We ran PBEsol on α-VIr (Cmmm) and found that its spin moment per V atom is 0.00 μB.